{"compound": "Rb2AgCaF6", "space_group": "P4/mmm", "method": "HSE06 hybrid DFT", "maximum magnitude of the atomic-sphere moment μ(Ag) [Bohr magnetons]": 0.62}
{"compound": "Al2 Ga1 O6 V1", "space_group": "R3", "method": "HSE06 hybrid DFT", "maximum magnitude of the atomic-sphere moment μ(V) [Bohr magnetons]": 1.53}
{"compound": "Fe1 Li4 Mn1 O6", "space_group": "C2", "method": "HSE06 hybrid DFT", "maximum magnitude of the atomic-sphere moment μ(Fe) [Bohr magnetons]": 3.33, "maximum magnitude of the atomic-sphere moment μ(Mn) [Bohr magnetons]": 2.60}
{"compound": "K2AgNiBr6", "space_group": "I4/m", "method": "HSE06 hybrid DFT", "maximum magnitude of the atomic-sphere moment μ(Ni) [Bohr magnetons]": 1.56, "maximum magnitude of the atomic-sphere moment μ(Ag) [Bohr magnetons]": 0.24}